| formula | space group | case | theory | remark | result |
|---|---|---|---|---|---|
| As2 C2 Hf3 Nb1 | P3m1 | - | r2SCAN | - | energy of formation -1.02 eV/atom |
| Fe2 Sc1 Si2 | Pbcm | - | r2SCAN | - | energy above hull 0.0 meV/atom; cohesive energy 5.11 eV/atom; density 5.37 g/cm³ |
| Pd1 Ta2 | P4/nmm | - | PET-MAD-S 1.6 (machine-learned potential) | - | elastic constant C44 85.26 GPa; Poisson's ratio (Hill average) 0.362; longitudinal speed of sound in a polycrystal 3.901 km/s; transverse speed of sound in a polycrystal 1.813 km/s; elastic Debye temperature 236.6 K |
| Ge(001)/TiGe2(010) heterointerface with P atoms occupying Ge sites | - | 1.24 x 10^14 cm^-2 | r2SCAN | the Fermi level reaches a band edge; an idealized interface; this method failed its lab check | electron barrier 0.31 eV; hole barrier 0.04 eV |
| Mo2 S1 Se3 | P3m1 | - | HSE06+D3(BJ) | - | theoretical smallest direct gap 1.539 eV |
| At2 Ge1 Tm2 | P-3m1 | - | r²SCAN+rVV10 | 4f levels left out | energy above hull 0.0 meV/atom; density 8.47 g/cm³; formation energy with spin-orbit coupling -1.157 eV/atom |
| C13H17NOS | P-1 | - | HSE06 | - | theoretical band gap 4.00 eV |
| Na1 O2 Tl1 | R-3m | - | r2SCAN | - | net moment 0.00 μB/atom |